Computed values

r²SCAN predicts that TiCuBaS₃ [Cmcm] has a molar heat capacity at constant volume at 50 K of 39.0 J/(mol K), a molar heat capacity at constant volume at 100 K of 86.4 J/(mol K), a molar heat capacity at constant volume at 200 K of 126.6 J/(mol K), a molar heat capacity at constant volume at 298 K of 138.6 J/(mol K), a molar heat capacity at constant volume at 600 K of 146.4 J/(mol K) and a molar heat capacity at constant volume at 1000 K of 148.8 J/(mol K).
r²SCAN gives AgSb₅O₁₃ [Cmcm] a molar heat capacity at constant volume at 50 K of 59 J/(mol K), a molar heat capacity at constant volume at 100 K of 146 J/(mol K), a molar heat capacity at constant volume at 200 K of 274 J/(mol K), a molar heat capacity at constant volume at 298 K of 350 J/(mol K), a molar heat capacity at constant volume at 600 K of 433 J/(mol K) and a molar heat capacity at constant volume at 1000 K of 458 J/(mol K).
r²SCAN gives ThOS (thorium oxysulfide) [P4/nmm] a molar heat capacity at constant volume at 50 K of 14.1 J/(mol K), a molar heat capacity at constant volume at 100 K of 34.5 J/(mol K), a molar heat capacity at constant volume at 200 K of 56.7 J/(mol K), a molar heat capacity at constant volume at 298 K of 65.1 J/(mol K), a molar heat capacity at constant volume at 600 K of 72.3 J/(mol K) and a molar heat capacity at constant volume at 1000 K of 73.8 J/(mol K). When it is measured, the heat capacity is 67.25 J/(mol K) (PbFCl type, 298.15 K).
r²SCAN gives EuLi₂K₅F₁₀ [Pnma] a molar heat capacity at constant volume at 50 K of 94 J/(mol K), a molar heat capacity at constant volume at 100 K of 229 J/(mol K), a molar heat capacity at constant volume at 200 K of 351 J/(mol K), a molar heat capacity at constant volume at 298 K of 396 J/(mol K), a molar heat capacity at constant volume at 600 K of 434 J/(mol K) and a molar heat capacity at constant volume at 1000 K of 443 J/(mol K).
r²SCAN predicts that Sn₂PtFeTa₂ [I-42d] has a molar heat capacity at constant volume at 50 K of 40.8 J/(mol K), a molar heat capacity at constant volume at 100 K of 94.8 J/(mol K), a molar heat capacity at constant volume at 200 K of 131.4 J/(mol K), a molar heat capacity at constant volume at 298 K of 141.0 J/(mol K), a molar heat capacity at constant volume at 600 K of 147.6 J/(mol K) and a molar heat capacity at constant volume at 1000 K of 148.8 J/(mol K).
r2SCAN+U predicts that BiNiO3 [P-1] has a molar heat capacity at constant volume at 50 K of 18.0 J/(mol K), a molar heat capacity at constant volume at 100 K of 44.0 J/(mol K), a molar heat capacity at constant volume at 200 K of 83.0 J/(mol K), a molar heat capacity at constant volume at 298 K of 101.5 J/(mol K), a molar heat capacity at constant volume at 600 K of 118.0 J/(mol K) and a molar heat capacity at constant volume at 1000 K of 122.0 J/(mol K).
r2SCAN+U predicts that NaUO₃ (sodium uranate(V)) [Pnma] has a molar heat capacity at constant volume at 50 K of 21.0 J/(mol K), a molar heat capacity at constant volume at 100 K of 54.5 J/(mol K), a molar heat capacity at constant volume at 200 K of 91.5 J/(mol K), a molar heat capacity at constant volume at 298 K of 106.0 J/(mol K), a molar heat capacity at constant volume at 600 K of 119.0 J/(mol K) and a molar heat capacity at constant volume at 1000 K of 122.5 J/(mol K). When NaUO3 (Pnma) is measured, the heat capacity is 108.87 J/(mol K) (298.15 K, adiabatic calorimetry).
r²SCAN gives ZnAg₆F₈ [R-3] a molar heat capacity at constant volume at 50 K of 135 J/(mol K), a molar heat capacity at constant volume at 100 K of 242 J/(mol K), a molar heat capacity at constant volume at 200 K of 324 J/(mol K), a molar heat capacity at constant volume at 298 K of 350 J/(mol K), a molar heat capacity at constant volume at 600 K of 368 J/(mol K) and a molar heat capacity at constant volume at 1000 K of 372 J/(mol K).
r2SCAN+U gives FeCaO₂ [P-42₁m] a molar heat capacity at constant volume at 50 K of 10.4 J/(mol K), a molar heat capacity at constant volume at 100 K of 35.6 J/(mol K), a molar heat capacity at constant volume at 200 K of 68.8 J/(mol K), a molar heat capacity at constant volume at 298 K of 82.8 J/(mol K), a molar heat capacity at constant volume at 600 K of 94.8 J/(mol K) and a molar heat capacity at constant volume at 1000 K of 98.0 J/(mol K).
r2SCAN+U gives Ni₂MgF₆ [P-31m] a molar heat capacity at constant volume at 50 K of 19.8 J/(mol K), a molar heat capacity at constant volume at 100 K of 72.9 J/(mol K), a molar heat capacity at constant volume at 200 K of 152.1 J/(mol K), a molar heat capacity at constant volume at 298 K of 185.4 J/(mol K), a molar heat capacity at constant volume at 600 K of 213.3 J/(mol K) and a molar heat capacity at constant volume at 1000 K of 220.5 J/(mol K).
r²SCAN gives GaTaO₄ (gallium tantalate) [Pnc2] a molar heat capacity at constant volume at 50 K of 13.8 J/(mol K), a molar heat capacity at constant volume at 100 K of 41.4 J/(mol K), a molar heat capacity at constant volume at 200 K of 85.8 J/(mol K), a molar heat capacity at constant volume at 298 K of 111.0 J/(mol K), a molar heat capacity at constant volume at 600 K of 137.4 J/(mol K) and a molar heat capacity at constant volume at 1000 K of 144.6 J/(mol K).
r²SCAN predicts that Ir₂SrP₂ [P3₂21] has a molar heat capacity at constant volume at 50 K of 31.5 J/(mol K), a molar heat capacity at constant volume at 100 K of 65.5 J/(mol K), a molar heat capacity at constant volume at 200 K of 98.5 J/(mol K), a molar heat capacity at constant volume at 298 K of 110.5 J/(mol K), a molar heat capacity at constant volume at 600 K of 121.0 J/(mol K) and a molar heat capacity at constant volume at 1000 K of 123.5 J/(mol K).
r2SCAN+rVV10 gives ordered SrTe₀.₈Se₀.₂ [I4/mmm] a molar heat capacity at constant volume at 50 K of 26.4 J/(mol K), a molar heat capacity at constant volume at 100 K of 41.4 J/(mol K), a molar heat capacity at constant volume at 200 K of 47.6 J/(mol K), a molar heat capacity at constant volume at 298 K of 48.8 J/(mol K), a molar heat capacity at constant volume at 600 K of 49.6 J/(mol K) and a molar heat capacity at constant volume at 1000 K of 49.8 J/(mol K).
r2SCAN+rVV10 gives AlLaBa₂Te₅ [Cmc2₁] a molar heat capacity at constant volume at 50 K of 123.3 J/(mol K), a molar heat capacity at constant volume at 100 K of 180.9 J/(mol K), a molar heat capacity at constant volume at 200 K of 210.6 J/(mol K), a molar heat capacity at constant volume at 298 K of 217.8 J/(mol K), a molar heat capacity at constant volume at 600 K of 222.3 J/(mol K) and a molar heat capacity at constant volume at 1000 K of 224.1 J/(mol K).
r²SCAN predicts that BaAsF₅ [P-1] has a molar heat capacity at constant volume at 50 K of 45.5 J/(mol K), a molar heat capacity at constant volume at 100 K of 91.0 J/(mol K), a molar heat capacity at constant volume at 200 K of 135.1 J/(mol K), a molar heat capacity at constant volume at 298 K of 153.3 J/(mol K), a molar heat capacity at constant volume at 600 K of 168.7 J/(mol K) and a molar heat capacity at constant volume at 1000 K of 172.2 J/(mol K).
r2SCAN+rVV10 gives YI3 [R-3] a molar heat capacity at constant volume at 50 K of 60.0 J/(mol K), a molar heat capacity at constant volume at 100 K of 84.4 J/(mol K), a molar heat capacity at constant volume at 200 K of 95.2 J/(mol K), a molar heat capacity at constant volume at 298 K of 97.6 J/(mol K), a molar heat capacity at constant volume at 600 K of 99.2 J/(mol K) and a molar heat capacity at constant volume at 1000 K of 99.6 J/(mol K). When YI3 (R-3) is measured, the heat capacity is 96 J/(mol K) (298 K).
r²SCAN gives full-Heusler AlNbFe₂ [Fm-3m] a molar heat capacity at constant volume at 50 K of 6.8 J/(mol K), a molar heat capacity at constant volume at 100 K of 36.8 J/(mol K), a molar heat capacity at constant volume at 200 K of 74.0 J/(mol K), a molar heat capacity at constant volume at 298 K of 86.8 J/(mol K), a molar heat capacity at constant volume at 600 K of 96.4 J/(mol K) and a molar heat capacity at constant volume at 1000 K of 98.4 J/(mol K).
r2SCAN+rVV10 predicts that HgLi₂GeSe₄ [I-42m] has a molar heat capacity at constant volume at 50 K of 69.6 J/(mol K), a molar heat capacity at constant volume at 100 K of 117.6 J/(mol K), a molar heat capacity at constant volume at 200 K of 165.6 J/(mol K), a molar heat capacity at constant volume at 298 K of 181.6 J/(mol K), a molar heat capacity at constant volume at 600 K of 195.2 J/(mol K) and a molar heat capacity at constant volume at 1000 K of 197.6 J/(mol K).
r2SCAN+rVV10 gives PdK₂Se₂ [Immm] a molar heat capacity at constant volume at 50 K of 50.5 J/(mol K), a molar heat capacity at constant volume at 100 K of 92.5 J/(mol K), a molar heat capacity at constant volume at 200 K of 115.0 J/(mol K), a molar heat capacity at constant volume at 298 K of 120.0 J/(mol K), a molar heat capacity at constant volume at 600 K of 123.5 J/(mol K) and a molar heat capacity at constant volume at 1000 K of 124.5 J/(mol K).
r²SCAN gives Cu₂Na₂Si₄O₁₁ [P-1] a molar heat capacity at constant volume at 50 K of 48 J/(mol K), a molar heat capacity at constant volume at 100 K of 131 J/(mol K), a molar heat capacity at constant volume at 200 K of 251 J/(mol K), a molar heat capacity at constant volume at 298 K of 319 J/(mol K), a molar heat capacity at constant volume at 600 K of 414 J/(mol K) and a molar heat capacity at constant volume at 1000 K of 450 J/(mol K).
r²SCAN gives EuZnAsF [P4/nmm] a molar heat capacity at constant volume at 50 K of 33.6 J/(mol K), a molar heat capacity at constant volume at 100 K of 66.4 J/(mol K), a molar heat capacity at constant volume at 200 K of 88.4 J/(mol K), a molar heat capacity at constant volume at 298 K of 94.4 J/(mol K), a molar heat capacity at constant volume at 600 K of 98.4 J/(mol K) and a molar heat capacity at constant volume at 1000 K of 99.2 J/(mol K).
r²SCAN gives VGe2 [P6222] a molar heat capacity at constant volume at 50 K of 13.2 J/(mol K), a molar heat capacity at constant volume at 100 K of 41.1 J/(mol K), a molar heat capacity at constant volume at 200 K of 63.3 J/(mol K), a molar heat capacity at constant volume at 298 K of 69.3 J/(mol K), a molar heat capacity at constant volume at 600 K of 73.5 J/(mol K) and a molar heat capacity at constant volume at 1000 K of 74.4 J/(mol K).
r²SCAN gives Sn3(P2O7)2 [P21/c] a molar heat capacity at constant volume at 50 K of 69 J/(mol K), a molar heat capacity at constant volume at 100 K of 153 J/(mol K), a molar heat capacity at constant volume at 200 K of 269 J/(mol K), a molar heat capacity at constant volume at 298 K of 342 J/(mol K), a molar heat capacity at constant volume at 600 K of 452 J/(mol K) and a molar heat capacity at constant volume at 1000 K of 494 J/(mol K).
r2SCAN+rVV10 predicts that BiMgK [P4/nmm] has a molar heat capacity at constant volume at 50 K of 34.2 J/(mol K), a molar heat capacity at constant volume at 100 K of 56.4 J/(mol K), a molar heat capacity at constant volume at 200 K of 69.0 J/(mol K), a molar heat capacity at constant volume at 298 K of 72.0 J/(mol K), a molar heat capacity at constant volume at 600 K of 74.1 J/(mol K) and a molar heat capacity at constant volume at 1000 K of 74.7 J/(mol K).